Computed values

| Compound | Space group | System | Functional | Remark | Result |
|---|---|---|---|---|---|
| ZrO2 | - | H migration by the interstitial mechanism, tetragonal, charge -1 | RPA+ on r2SCAN's orbitals | this method missed its lab check | activation energy for 3D migration 1.15 eV |
| orthorhombic SnSe | Pnma | selenium vacancy migration, ion charge: -2, path: the easiest | r2SCAN+rVV10 on a learned potential's paths | - | barrier height for migration 0.67 eV |
| BAs | - | Ge migration by the interstitial mechanism, zinc-blende, charge +2 | RPA+ on HSE06's orbitals | In r2SCAN a form with the displaced host atom further from the guest, or the host further rearranged, lies up to 0.7 eV below the lowest compact form; this method missed its lab check | activation energy for 3D migration 1.77 eV |
| SnO | P4/nmm | carbon hopping between interstitial positions, tetragonal, doubly negative | r2SCAN | In r2SCAN a form with the displaced host atom further from the guest, or the host further rearranged, lies up to 0.8 eV below the lowest compact form | (0 0 1) in-plane migration barrier 1.30 eV; upper bound on the 3D migration barrier 1.96 eV |
| Sc2O3 | Ia-3 | zirconium hopping between interstitial positions, bixbyite, net charge +4 | r2SCAN | - | migration barrier for 3D diffusion 2.73 eV |
| SnO2 | - | phosphorus hopping between interstitial positions, rutile, triply positive | HSE06 | At the lowest form or the saddle a carrier is only weakly bound, and spreads over much of the supercell; this method missed its lab check | migration energy along the [0 0 1] direction 1.85 eV |
| ZnO | P63mc | gold hopping between interstitial positions, wurtzite, singly positive | HSE06 | - | migration barrier for 3D diffusion 1.12 eV |
| GaAs | F-43m | Hf migration by the interstitial mechanism, zinc-blende, charge +2, unpaired electrons: 2 | r2SCAN | The search reached its limit of time before it had tried every likely hop, so a lower path is likelier than usual; If the spin changes on the way, to 0 unpaired electrons, the barrier in r2SCAN could be as low as 0.98 eV; If the spin changes on the way, to 0 unpaired electrons, the barrier in HSE06 could be as low as 1.01 eV | migration barrier for 3D diffusion 1.65 eV |